Crystal  Symmetry  Case  Functional  Remark  Result  lab value
Sr8AuP5  I-4, #82  -  r²SCAN+rVV10  -  formation energy -1.2 eV per atom  -
La2Ni3PtGa4  P-4m2, #115  -  r2SCAN meta-GGA  -  formation energy -0.7 eV per atom  -
amorphous Al89Zr11 oxide  -  -  r²SCAN with HSE06's shift  a learned potential made the glass  computed Tauc gap 5.75 eV; refractive index at 633 nm 1.749  -
NiMn2O6  P-31m, #162  -  r²SCAN+U  -  magnetisation 0.27 T; spin polarisation at Fermi level 100 %  -
alpha-Sr2P2O7  -  holes  HSE06 + spin-orbit coupling  -  highest power factor over relaxation time (300 K) 7.7 ×10¹⁰ W/(m K² s); highest power factor over relaxation time (600 K) 12 ×10¹⁰ W/(m K² s); highest power factor over relaxation time (900 K) 15 ×10¹⁰ W/(m K² s)  -
Nb2NiAl3  P6_3/mmc, #194  -  r²SCAN+rVV10  doubtful: the average over energy may be far from the value at the Fermi level itself, and can even change the other way  density of states within about 0.4 eV of the Fermi level 0.454 states/eV per atom  -
NpHAt2  R3m, #160  -  r²SCAN+rVV10  -  electrons per atom (filled shells, At 6p) 5.1; band centre from the valence band top (filled shells, At 6p) -2.53 eV  -
Sc2FeCuCo4C2  I4/mmm  -  HSE06 hybrid DFT  -  shear modulus (Hill average) 100.7 GPa; Young's modulus (Hill average) 262.3 GPa; Poisson's ratio (Hill average) 0.303; longitudinal speed of sound in a polycrystal 7.063 km/s; transverse speed of sound in a polycrystal 3.756 km/s; elastic Debye temperature 563.3 K  -
CaSnO3  R-3, #148  -  r2SCAN meta-GGA  -  strongest infrared line 440 cm-1; strongest infrared line's intensity 1091 km/mol; total infrared intensity 3327 km/mol; highest polar longitudinal frequency 650 cm-1  -
phi-Mn3Al10  -  (10-10)-oriented surface, terminated by 2 Al, with 2 Al and Mn beneath  r2SCAN meta-GGA  -  work function 4.5 eV  -
BiVO(PO4)  P-1, #2  -  r²SCAN+U and HSE06  -  electronic permittivity 3.98; ionic permittivity 7.90; refractive index 2.00; birefringence 0.088; reflectance below the gap 0.111; electronic polarisability 12.3 Å³ per formula unit  -
C4H4CdN4O6  P2_1/c, #14  (001)-oriented surface, terminated by O (out of CHO), with O, N (out of HN), O (out of HO) and O beneath, from the bulk band edges  HSE06 hybrid DFT  -  surface ionization energy 9.3 eV  -
Ta3W2  I4/mmm, #139  (001)-oriented surface  r²SCAN+rVV10  -  surface energy 3.2 J/m²  -
SnMoO4  I4_1md, #109  evaluated at temperature T = 300 K  r2SCAN meta-GGA  -  cubic forces at classical thermal displacements percent of harmonic 14; four phonon percent of heat carrying phonons scattering 2; tunnelling percent of conductivity 2  -
Ba8PtAs2  C2/m, #12  -  r2SCAN meta-GGA  -  field gradient Vzz (As) -2.41 ×10²¹ V/m²; field gradient's asymmetry (As) 0.01; quadrupole coupling size (As) 18.1 MHz; highest NQR line (As) 9.05 MHz  -
rhombohedral Bi  -  -  PBE0  -  Debye temperature 131 K  Debye temperature = 120 K (moderate-temperature value)
CuAlTe2  Pm, #6  pressurized to 0.5 GPa  rVV10  -  volume 26 Å³ per atom  -
Os4Au5  I4/mmm, #139  -  DFT (PBEsol)  -  lowest optical phonon at the zone centre (negative if imaginary) 47.45 cm⁻¹  -
keutschite (AgCu2AsS4)  -  -  r2SCAN meta-GGA  -  computed least direct gap 0.41 eV  -
Y2C  P-3m1, #164  -  r²SCAN+rVV10  -  plasma frequency 1.47 eV; rms Fermi velocity 1.78 ×10⁵ m/s; resistivity times mean free path 44.1 ×10⁻¹⁶ Ω m²; lowest plasma frequency 1.22 eV; highest plasma frequency 1.58 eV; resistivity times mean free path along best axis 38.2 ×10⁻¹⁶ Ω m²  -
apatite-type Sr5V3O12F  -  missing O atom, 6h site at (0.53, 0.13, 0.25)  HSE06 hybrid DFT  further charges may be stable  transition level above valence band (+2/+1) 3.48 eV; transition level below conduction band (+2/+1) 2.18 eV; transition level above valence band (+1/0) 4.03 eV; transition level below conduction band (+1/0) 1.63 eV  -
Pt6AlSn  P4/mmm, #123  -  r2SCAN meta-GGA  -  resistivity times mean free path along worst axis 22.3 ×10⁻¹⁶ Ω m²  -
Ba4Pt2Ga3  C2/m  -  r2SCAN meta-GGA  -  interband ε2 (0.5 eV) 59; interband ε2 (0.75 eV) 41; interband ε2 (1 eV) 29; interband ε2 (1.25 eV) 24; interband ε2 (1.5 eV) 20; interband ε2 (2 eV) 12  -
CuBe2AlS4  I-4, #82  -  DD-r²SCANH with spin-orbit coupling  -  excess of the least direct gap over the band gap by DD-r2SCANH 0.00 eV  -